First-principles data

Q: What does r2SCAN+U give for Sr6UO8 (Fm-3m, cubic)?
A: The electron density-of-states effective mass is 0.73 m_0, the conduction band effective density of states Nc at 300 K is 1.6e+19 per cm³, the E(next same-spin CB) − E(lowest CB) is 0.00 eV, the energy of the opposite-spin conduction band minimum above the CBM is 0.07 eV, the hole mass is 15 m_0 and the valence band DOS mass is 4.8 m_0.

Q: What does r2SCAN+rVV10 give for a-Si25.5Na8.2Li7.4O58.8 (remark: a learned potential made the glass)?
A: The harmonic phonon specific heat at 100 K is 0.330 J/g·K, the harmonic phonon specific heat at 150 K is 0.503 J/g·K, the harmonic phonon specific heat at 200 K is 0.641 J/g·K, the harmonic phonon specific heat at 250 K is 0.753 J/g·K, the harmonic phonon specific heat at 300 K is 0.844 J/g·K and the harmonic phonon specific heat at 400 K is 0.979 J/g·K.

Q: What does r²SCAN give for ScPtZnAl (F-43m)?
A: The compression modulus is 134 GPa.

Task: estimate the r2SCAN+U result for double perovskite Nd2NiMnO6.
Answer: frequency of the highest phonon mode 674 cm⁻¹, zone-center wavenumber νLO of the highest longitudinal mode 653 cm⁻¹, average phonon wavenumber 339 cm⁻¹, Debye characteristic temperature from the first moment of the phonon spectrum 651 K, largest gap in the vibrational density of states (VDOS) 24 cm⁻¹ and zero-point energy (ZPE) 63.1 meV per atom